Compound & Space group & System & Theory & H adsorption energy (BEEF-vdW) [eV] & S adsorption energy (BEEF-vdW) [eV] & BEEF-vdW adsorption energy of H relative to that of S [eV] \\
\hline
Ni2SeS & R3m & (10-10) surface, slab: large & BEEF-vdW, on RPBE's structures & 0.37 & 0.00 & 0.37 \\